Computed values

## Ba3B2S6 in C2/c
r2SCAN+rVV10 results
bulk modulus B: 36 GPa

## TiAl3-type Pd3In
DFT (r2SCAN) results
average Bader charge of Pd: -0.27 e
average Bader charge of In: 0.82 e

## Fm-3m ErSb(100) on Fm-3m LiH(100)
r2SCAN+rVV10 with HSE06 band edges results
remark: this method failed a lab check: a barrier's change between two metals on one substrate; 4f levels left out
φ_Bn: 1.64 eV
φ_Bp: 2.32 eV

## BiTeO4 in C2, O vacancy, site 4c at 0.1 0.3 0.36, in the growth that favours it most
r2SCAN with HSE06 band edges results
remark: further charges may be stable
defect formation energy of the +2 charge state for E_F at the valence band edge: -2.34 eV
defect formation energy of the +1 charge state for E_F at the valence band edge: -0.58 eV
defect formation energy of the 0 charge state for E_F at the valence band edge: 0.83 eV